Simulation summary

[r²SCAN+SOC] Au₂Ga₂Sb (No. 194): conventional cell volume = 208.0 Å³, number of atoms in the cell = 10
[PET-OMAD-S+D3(BJ) (machine-learned potential)] C₂H₄N₂O₂ (No. 14): conventional cell volume = 168.4 Å³, number of atoms in the cell = 20
[GGA-PBEsol] Ti₆IrBi (No. 200): conventional cell volume = 131.7 Å³, number of formula units Z = 1
[r²SCAN+rVV10] Rb₅TlCl₆ (No. 12): conventional cell volume (Z = 2) = 829.0 Å³
[MACE-MPA-0 (machine-learned potential)] Hg3Zn3S5Se (P3m1): conventional cell volume = 288.6 Å³, number of atoms in the cell = 12, volume per atom = 24.05 Å³
[r²SCAN] CdInAsS (No. 160): conventional cell volume (hexagonal axes, Z = 3) = 324.4 Å³, volume per atom = 27.03 Å³
[SevenNet-0 (machine-learned potential)] La3LuO6 (P3m1): conventional cell volume (10 atoms) = 156.4 Å³, volume per atom = 15.64 Å³
[GGA-PBE] Co₃Ir (No. 194): conventional cell volume = 94.21 Å³, number of atoms in the cell = 8, volume per atom = 11.78 Å³
[r²SCAN] Sr2Ge3Al5 (P-4m2): conventional cell volume = 223.0 Å³, number of atoms in the cell = 10
[r²SCAN+rVV10] FeNb₂TeS₅ (No. 8): conventional cell volume (18 atoms) = 370.0 Å³
[GFN1-xTB (tight binding)] In₂AlP₂As (No. 119): conventional cell volume (Z = 2) = 297.2 Å³
[r²SCAN+U] MgCo₂TiO₆ (No. 146): conventional cell volume (hexagonal axes, 30 atoms) = 277.8 Å³
[r²SCAN] Zn₂Ga₃Al₄ (No. 12): conventional cell volume (18 atoms) = 288.2 Å³, volume per atom = 16.01 Å³
[GGA-PBE] RbBi2 (Fd-3m): conventional cell volume (24 atoms) = 916.7 Å³
[r²SCAN] Mn₃Fe₁₃ (No. 38): conventional cell volume (32 atoms) = 386.6 Å³, volume per atom = 12.08 Å³
[PET-OMat-S (machine-learned potential)] Zn₂Ge₂PAs₃ (No. 38): conventional cell volume = 734.4 Å³, number of atoms in the cell = 32, volume per atom = 22.95 Å³
[r²SCAN] Ag (No. 225): conventional cell volume = 69.15 Å³, number of atoms in the cell = 4
[GGA-PBEsol] ScTiNi₂ (No. 123): conventional cell volume (Z = 1) = 57.08 Å³
[r²SCAN] BaCa(OH)₂Cl₂ (No. 156): conventional cell volume = 150.3 Å³, number of formula units Z = 1
[HSE06] SrZnO₂ (No. 122): conventional cell volume (16 atoms) = 231.7 Å³
[r²SCAN] La₂ScAlO₆ (No. 148): conventional cell volume (hexagonal axes) = 361.9 Å³, number of formula units Z = 3
[MACE-MPA-0 (machine-learned potential)] Ir₈CuAg (No. 83): conventional cell volume (10 atoms) = 143.2 Å³
[revPBE+D3] MnPt (P4/mmm): conventional cell volume (2 atoms) = 28.06 Å³, volume per atom = 14.03 Å³
[GGA-PBEsol] NpMn₂ (No. 227) (remark: doubtful): conventional cell volume (24 atoms) = 316.7 Å³, volume per atom = 13.20 Å³
[r²SCAN] CsPbBi (No. 19): conventional cell volume (Z = 8) = 1159 Å³
[PBE+D3(BJ)] CdBiO₂Cl (No. 11): conventional cell volume = 190.7 Å³, number of atoms in the cell = 10
[r²SCAN] Ge2Si (C2): conventional cell volume = 523.9 Å³, number of atoms in the cell = 24
[GGA-PBEsol] Si₄Ge₃C (No. 215): conventional cell volume (Z = 1) = 143.4 Å³, volume per atom = 17.92 Å³
[r²SCAN+rVV10] Gd₂CI₂ (No. 164): conventional cell volume (Z = 1) = 138.6 Å³
[GGA-PBEsol] Lu2ScNbO7 (Cmcm): conventional cell volume (Z = 4) = 530.0 Å³
[PET-OMAD-S (machine-learned potential)] NbP (Fm-3m): conventional cell volume (Z = 4) = 127.4 Å³
[vdW-DF-cx] Fe₃Ni (No. 123): conventional cell volume = 44.82 Å³, number of atoms in the cell = 4